| Compound | Symmetry | Theory | Remark | Result | experiment |
|---|---|---|---|---|---|
| BaLaAuSe2S | Cmcm | r²SCAN+rVV10 shifted to the HSE06 gap | - | refractive index at 589 nm (along a) 2.95; refractive index at 589 nm (along b) 2.87; refractive index at 589 nm (along c) 2.88 | - |
| cesium palladium sulfide CsPd2S3 | R-3m | r²SCAN+rVV10 shifted to the HSE06 gap | - | refractive index at 589 nm (across c) 4.53; refractive index at 589 nm (along c) 2.83 | - |
| strontium calcium titanium oxide SrCa2Ti2O7 | P42/mnm | r²SCAN shifted to the HSE06 gap | - | refractive index at 589 nm (across c) 2.18; refractive index at 589 nm (along c) 2.21 | - |
| holmium gallium oxide Ho3GaO6 | Cmc21 | r²SCAN shifted to the HSE06 gap | - | refractive index at 589 nm (along a) 1.93; refractive index at 589 nm (along b) 1.93; refractive index at 589 nm (along c) 1.96 | - |
| Gd2OSe2 | Pnma | r²SCAN shifted to the HSE06 gap | - | refractive index at 589 nm (along a) 2.53; refractive index at 589 nm (along b) 2.73; refractive index at 589 nm (along c) 2.75 | - |
| CdNi(TeO3)2 | P1 | r²SCAN+U shifted to the HSE06 gap | - | refractive index at 589 nm (perpendicular to the ac plane) 2.17; refractive index at 589 nm (at 3° from a) 2.26; refractive index at 589 nm (at 4° from c) 2.27 | - |
| NaZn2(SeO3)2(OH) | Pnma | r²SCAN shifted to the HSE06 gap | - | refractive index at 589 nm (along a) 1.80; refractive index at 589 nm (along b) 1.84; refractive index at 589 nm (along c) 1.78 | - |
| AlSiP | P3m1 | r²SCAN shifted to the HSE06 gap | - | refractive index at 589 nm (across c) 3.22; refractive index at 589 nm (along c) 3.23 | - |
| Ba3Yb2O5Te | P4/mmm | r²SCAN shifted to the HSE06 gap | - | refractive index at 589 nm (across c) 2.09; refractive index at 589 nm (along c) 2.12 | - |
| K3AgNi2F9 | C2/m | r²SCAN+U shifted to the HSE06 gap | - | refractive index at 589 nm (at 40° from a) 1.69; refractive index at 589 nm (along b) 2.10; refractive index at 589 nm (at 43° from c) 2.22 | - |
| strontium bismuth nitride Sr3BiN | P63/mmc | r²SCAN shifted to the HSE06 gap+SOC | - | refractive index at 589 nm (across c) 3.54; refractive index at 589 nm (along c) 3.38 | - |
| barium plutonium selenide BaPu2Se4 | Cmcm | r²SCAN+rVV10 shifted to the HSE06 gap | - | refractive index at 589 nm (along a) 3.17; refractive index at 589 nm (along b) 2.87; refractive index at 589 nm (along c) 2.76 | - |
| silver scandium tin telluride AgScSnTe3 | Cmcm | r²SCAN+rVV10 shifted to the HSE06 gap | - | refractive index at 589 nm (along a) 5.32; refractive index at 589 nm (along b) 5.30; refractive index at 589 nm (along c) 4.91 | - |
| intermetallic Cu3Sn | P63/mmc | r2SCAN | doubtful: two programs disagree under PBEsol | refractive index at 589 nm 2.992; extinction coefficient at 589 nm 3.959 | - |
| Sr4SBr6 | P42/nmc | r²SCAN+rVV10 shifted to the HSE06 gap | - | refractive index at 589 nm (across c) 1.85; refractive index at 589 nm (along c) 1.84 | - |
| BaCO3 | C2/m | r²SCAN shifted to the HSE06 gap | - | refractive index at 589 nm (nearly perpendicular to the bc plane) 1.55; refractive index at 589 nm (along b) 1.69; refractive index at 589 nm (at 9° from c) 1.71 | BaCO3 (aragonite type, Pnma): refractive index 1.62 (average over the principal directions) |
| Sr2GaAsTe5 | Cmc21 | r²SCAN+rVV10 shifted to the HSE06 gap | - | refractive index at 589 nm (along a) 6.15; refractive index at 589 nm (along b) 3.56; refractive index at 589 nm (along c) 5.24 | - |
| C24H16Cd2N18 | P-1 | r²SCAN+rVV10 shifted to the HSE06 gap | - | refractive index at 589 nm (at 45° from b) 1.68; refractive index at 589 nm (at 33° from a) 2.19; refractive index at 589 nm (at 32° from c) 2.24 | - |
| cesium rubidium copper arsenide CsRbCuAs | Ama2 | r²SCAN+rVV10 shifted to the HSE06 gap | - | refractive index at 589 nm (along a) 3.39; refractive index at 589 nm (along b) 3.39; refractive index at 589 nm (along c) 2.65 | - |
| calcium samarium tantalum oxide Ca2SmTaO6 | Pc | r²SCAN shifted to the HSE06 gap | - | refractive index at 589 nm (at 17° from c) 1.97; refractive index at 589 nm (along b) 2.01; refractive index at 589 nm (at 17° from a) 2.02 | - |
| K3AmF7 | Cm | r²SCAN shifted to the HSE06 gap | - | refractive index at 589 nm (at 11° from a) 1.43; refractive index at 589 nm (at 25° from c) 1.45; refractive index at 589 nm (along b) 1.46 | - |
| Sr4BiPO | I4mm | r²SCAN shifted to the HSE06 gap+SOC | - | refractive index at 589 nm (across c) 3.13; refractive index at 589 nm (along c) 3.12 | - |
| calcium scandium hafnium sulfide CaSc2HfS6 | R3 | r²SCAN shifted to the HSE06 gap | - | refractive index at 589 nm (across c) 2.76; refractive index at 589 nm (along c) 2.79 | - |
| nickel protactinium oxide Ni3PaO6 | R3 | r²SCAN+U shifted to the HSE06 gap | - | refractive index at 589 nm (across c) 3.20; refractive index at 589 nm (along c) 3.05 | - |